Simulation summary

At the r2SCAN meta-GGA level, Au5 Mg4 Sr1 (P4/mmm) shows an E_f of -0.6 eV/atom.
According to HSE12, Pt1 S6 V2 (C2/m) (+2% uniaxial deformation along [010]) has a theoretical band-gap energy of 0.0 eV.
At the GGA-PBEsol level, Co3 Ga2 Ge1 (Cmmm) (ferromagnetic) shows a cell parameter a of 4.032 angstrom, a b lattice parameter of 12.12 angstrom, a c-axis lattice parameter of 2.848 angstrom, a mass density of 9.281 g/cm^3 and a mean nearest-neighbour distance of 2.439 angstrom.
At the r2SCAN, of the electrons alone, at long wavelengths level, Ca2 Nb1 O6 Sc1 (R3) shows a birefringence magnitude of 0.038 and a refractive index (RI) of 2.098.